First-principles data

At the r2SCAN+U level, CaWBO5 in C2/c shows a unit-cell volume (32 atoms) of 349.1 Å³.

At the DFT-PBEsol level, YZn3Sb3 in #194 shows a cell volume V of 355.2 Å³ and a number of atoms in the cell of 14.

At the MACE-MPA-0 (machine-learned potential) level, NaLiLa2Hf4O12 in P1 shows a cell volume V of 265.4 Å³ and a number of formula units Z of 1.

At the DFT-PBEsol level, ScZr5N6 in C2/m shows a volume of the unit cell of 280.1 Å³ and a number of formula units Z of 2.

According to r2SCAN+U, NaCr3O8 in #12 has a volume of the conventional unit cell of 314.6 Å³ and a number of atoms in the cell of 24.

According to WC, TaCu5 in P4/mmm has a cell volume of 75.68 Å³, a number of atoms in the cell of 6 and a volume per atom of 12.61 Å³.

According to r2SCAN+rVV10, BaInAlSe4 in #40 has a cell volume (Z = 4) of 835.8 Å³.

According to DFT-r2SCAN, Ge3C5 in #1 has a volume of the unit cell (8 atoms) of 93.46 Å³.

At the DFT (LDA) level, rock-salt rubidium iodide in #225 shows a cell volume V of 362.7 Å³ and a number of atoms in the cell of 8.

According to revTPSS, monoclinic lead chromate has a unit cell volume of 354.2 Å³ and a number of atoms in the cell of 24.

At the SCAN level, yttrium chromate(V) (YCrO4) in #141 shows a unit cell volume of 314.4 Å³ and a number of formula units Z of 4.

At the DFT-r2SCAN level, Pd6Au2Zn in #12 shows a unit cell volume of 275.6 Å³ and a number of formula units Z of 2.

At the r2SCAN+rVV10 level, GeBi2SeTe3 in #160 shows a volume of the conventional unit cell (hexagonal axes) of 655.5 Å³ and a number of atoms in the cell of 21.

At the DFT-r2SCAN level, HfTa2Os2B2 in #65 shows a unit cell volume (Z = 2) of 185.9 Å³.

According to DFT-PBEsol, PtNi2Cu3 in #166 has a conventional cell volume (hexagonal axes) of 421.5 Å³ and a number of formula units Z of 6.

At the MACE-MPA-0 (machine-learned potential) level, Cu5CdO6 in #8 shows a unit cell volume of 297.7 Å³ and a number of atoms in the cell of 24.